formula, space group, functional, result
InZrF5, Cm, PET-MAD-S 1.6 (machine-learned potential), unit cell volume (14 atoms) 300.2 Å³
Ba2SrInO, #123, r2SCAN meta-GGA, unit cell volume 158.5 Å³; number of atoms in the cell 5; volume per atom 31.70 Å³
Mg5SiAs2, #166, r2SCAN meta-GGA, unit cell volume (hexagonal axes) 509.8 Å³; number of atoms in the cell 24
Mg2AsBr, #122, HSE06+D3, unit cell volume 434.4 Å³; number of atoms in the cell 16; volume per atom 27.15 Å³
CuAu-type CuInTe2, -, r2SCAN+rVV10, unit cell volume (4 atoms) 119.4 Å³
Ni2Rh2O5, #12, r2SCAN+U, unit cell volume (18 atoms) 189.5 Å³; volume per atom 10.53 Å³
W2PtS6, #156, PBE+D3(BJ), unit cell volume (Z = 1) 160.3 Å³; volume per atom 17.81 Å³
fcc Zr, -, r2SCAN meta-GGA, unit cell volume 93.32 Å³; number of atoms in the cell 4
Ag2B2SeTe3, #5, HSE06 hybrid DFT, unit cell volume 364.6 Å³; number of formula units Z 2; volume per atom 22.79 Å³
Nb6Mn6BeSi3BP, #143, r2SCAN meta-GGA, unit cell volume (Z = 1) 244.8 Å³
La2AuGe2, #12, r2SCAN meta-GGA, unit cell volume (Z = 4) 506.2 Å³
TiTaMo2Ge2, #99, MS-B86bl, unit cell volume (6 atoms) 96.25 Å³
Rh2Co4Pt, #160, r2SCAN meta-GGA, "unit cell volume (hexagonal axes, Z = 3) 265.3 Å³"
vacancy-ordered double perovskite Rb2WCl6, Fm-3m, DFT-LDA, unit cell volume (36 atoms) 866.3 Å³
Yb4Rh7Ge6, #229, r2SCAN meta-GGA, unit cell volume 577.0 Å³; number of atoms in the cell 34
Ruddlesden-Popper Ba2ZrO4, I4/mmm, r2SCAN meta-GGA, unit cell volume 237.3 Å³; number of formula units Z 2
K3NaFeCl6, #2, r2SCAN+U+rVV10, unit cell volume (22 atoms) 755.3 Å³
U2Si, I4/mcm, r2SCAN meta-GGA, unit cell volume 251.0 Å³; number of formula units Z 4
CsCl-type LiPd, -, SevenNet-l3i5 (machine-learned potential), unit cell volume 27.06 Å³; number of atoms in the cell 2
HgAt, #216, r2SCAN meta-GGA, unit cell volume (8 atoms) 395.3 Å³
Th2SbPTe2, #115, SevenNet-0 (machine-learned potential), unit cell volume 168.2 Å³; number of atoms in the cell 6; volume per atom 28.03 Å³
BiCdO2Br, #11, r2SCAN+rVV10, unit cell volume 197.2 Å³; number of formula units Z 2
Cs2CdGeTe4, I-42m, DFT (PBEsol), unit cell volume 591.0 Å³; number of atoms in the cell 16
Mg3Zn3Se4Te2, #156, r2SCAN+rVV10, unit cell volume 314.8 Å³; number of formula units Z 1; volume per atom 26.24 Å³